Calculated properties

RaSn₃O₄ [P6̄2c, hexagonal] by r2SCAN -> mass per unit volume 6.59 g cm⁻³, energy relative to competing phases 11 meV atom⁻¹, cohesive energy 4.64 eV/atom
TlAgPa₂N₄ [P3̄m1, trigonal] by r2SCAN -> formation energy per atom -1.08 eV/atom
Ba2Cu7(AsO4)6 [P-1] by r2SCAN+U -> principal component of the electric field gradient at the barium site -9.16 ×10²¹ V/m², EFG asymmetry parameter η at the Ba site 0.12, absolute value of eQV_zz/h at the barium nucleus 52.2 MHz, maximum barium nuclear quadrupole resonance (NQR) frequency 26.2 MHz
ZrTe₂ (0001)/CdBr₂ (0001) interface by r2SCAN+rVV10 -> minimum distance across the interface d_min 3.99 Å, interfacial dipole 0.0722 eV